SiP, sheet, two layers, parallel, P over P / DFT (r2SCAN) / E_vac − E_CBM: 4.5 eV
BaCuO2 (110) surface [Cmcm], outermost layer Ba, subsurface O, from the bulk band edges / DFT (r2SCAN) / E_vac − E_CBM: 1.5 eV
Cd4TeSe3 (110) surface [P-43m], outermost layer Cd2Se2, subsurface Cd2TeSe, from the bulk band edges / hybrid DFT (HSE06) / E_vac − E_CBM: 4.7 eV
NaO3Cl (001) surface [P213], 9.9 Å thin film / DFT (r2SCAN) / E_vac − E_CBM: 0.9 eV
Ba3Al2P4 (011) surface [Pnma], outermost layer Ba, subsurface AlP, from the bulk band edges / r2SCAN+rVV10 / E_vac − E_CBM: 2.2 eV
ScIn(PO4)2 (110) surface [I-4m2], outermost layer 2 O, subsurface InP, from the bulk band edges / DFT (r2SCAN) / E_vac − E_CBM: 3.6 eV
Ba2MgH6 (111) surface [Fm-3m], 18.4 Å thin film / rev-vdW-DF2 / E_vac − E_CBM: 1.5 eV
Li3LaAs2, slab cut parallel to the (10-10) plane, ~11 Å thick, outermost Li replaced by Na / MS-PBEl / E_vac − E_CBM: 2.6 eV
orthorhombic AgInS2 (100) surface, 7.0 Å thin film / r2SCAN+D4 / E_vac − E_CBM: 4.5 eV
CoPTe (001) surface [P213], 11.5 Å thin film / mTASK / E_vac − E_CBM: 4.2 eV
vacancy-ordered double perovskite Rb2TiBr6 (110) surface, outermost layer 2 Br, subsurface Rb2TiBr2, from the bulk band edges / r2SCAN+rVV10 / E_vac − E_CBM: 5.0 eV